{"compound": "Li2MgMn3O8", "space_group": "#166", "system": "substitutional vanadium on the Mn site, sublattice concentration 1/6", "method": "PBE", "remark": "doubtful: the moment doesn't fit the electron count, so bands are partly filled on this k-mesh", "total magnetization of the cell [Bohr magnetons]": 15.75, "largest local magnetic moment (spin contribution) [Bohr magnetons]": 2.500}
{"compound": "ordered CsNaTe0.5S0.5", "space_group": "#99", "system": "substitutional Sb on the S site, sublattice concentration 1/4", "method": "PBE+D3", "total magnetization of the cell [Bohr magnetons]": 1, "largest local magnetic moment (spin contribution) [Bohr magnetons]": 0.661}